Computed values

Compound & Symmetry & Case & Method & Remark & Net moment [μB per atom] \\
\hline
Na2OsO4 & No. 65 & - & r2SCAN & - & 0.00 \\
Tm2NiGe3 & Fmmm & - & PBE & 4f moments left out & 0.00 \\
half-Heusler LiMgBi & - & - & r2SCAN & - & 0.00 \\
TlFeO2 & No. 167 & - & r2SCAN+rVV10 & - & 0.00 \\
MnTa4N5 & Cmcm & - & r2SCAN & - & 0.00 \\
BaNi3O4 & No. 15 & - & r2SCAN+U & - & 0.25 \\
Tl3BrF2 & No. 11 & - & HSEsol & - & 0.00 \\
Ni4IrTe4 & No. 225 & - & PBEsol & - & 0.00 \\
Gd4C2Cl5 & Immm & - & r2SCAN+rVV10 & - & 0.00 \\
NaLa2(CO3)3F & No. 187 & - & r2SCAN & - & 0.00 \\
Ti2Pt3 & No. 88 & - & PBE & - & 0.00 \\
Ca6ZrO8 & No. 225 & - & r2SCAN & - & 0.00 \\
Cs3BP2 & No. 166 & - & r2SCAN+rVV10 & - & 0.00 \\
Na2PtH3 & No. 71 & - & PBEsol & - & 0.00 \\
Cs2HgCl4 & Ama2 & - & r2SCAN+rVV10 & - & 0.00 \\
Ti3NiH4 & P4/mmm & - & r2SCAN & - & 0.13 \\
NaMo2S4 & No. 166 & - & PBEsol & - & 0.00 \\
PaCo3B2 & No. 191 & - & PBE & - & 0.07 \\
HfCoNi2Be2 & Cmmm & - & r2SCAN & - & 0.00 \\
CaNb3O6 & No. 182 & - & r2SCAN & - & 0.00 \\
rock-salt lithium iodide & - & - & HSE06 & - & 0.00 \\
Pb3Sb4O13 & No. 160 & - & r2SCAN & - & 0.00 \\
V2CN & No. 156 & at the lattice parameters of Nb2CN & r2SCAN & - & 0.75 \\
NaGaI4 & No. 31 & - & r2SCAN+rVV10 & - & 0.00 \\